Calculated properties

1. KPb₂LaBr₈ [No. 10]: r²SCAN+rVV10 effective electron mass in the b direction 0.36 m₀, electron m* at 10° relative to the c axis 1.4 m₀, effective electron mass at 10° to the a* axis 5.6 m₀
2. Y2CoPd [P4/mmm]: r2SCAN optical reflectivity R at 450 nm 48 %, optical reflectivity R at 550 nm 48 %, optical reflectivity R at 633 nm 49 %, optical reflectivity R at 650 nm 49 %
3. Ba₃SrGa₄Si₄ [No. 187], -0.75% axial strain in the [0001] direction: r2SCAN mean atomic volume 25.9 Å^3/atom
4. Rb4La3YS8 [R-3m]: r²SCAN+rVV10 √⟨u²⟩ per Cartesian component for Rb at 0 K 0.051 angstrom, √⟨u²⟩ per Cartesian component for La at 0 K 0.037 angstrom, √⟨u²⟩ per Cartesian component for Y at 0 K 0.041 angstrom, √⟨u²⟩ per Cartesian component for S at 0 K 0.054 angstrom
5. Co3TeO8 [P63mc]: r²SCAN+U mean atomic volume 10.2 Å^3/atom
6. Mn₂AlC [No. 194], double counting: fixed, bands: r2scan, kelvin: 600: r²SCAN+DMFT at 600 K with a fixed double counting, paramagnetic DMFT bandgap E_g in the PM phase 0.0 eV, DMFT local moment m_loc on long timescales 1.22 Bohr magnetons, DMFT instantaneous local magnetic moment 2.24 Bohr magnetons
7. amorphous Nb26Pb16Te58 oxide: r²SCAN+rVV10 (remark: a learned potential made the glass) Cahill–Pohl κ_min at 300 K 0.58 W/mK, high-T Cahill-Watson-Pohl minimum thermal conductivity 0.60 W/mK, longitudinal acoustic velocity 3.22 km/s, shear-wave velocity V_S 1.82 km/s
8. CuIn₄Sb [No. 12]: HSE06 (remark: doubtful: it includes the strain energy of another functional's geometry) formation energy 0.08 eV/atom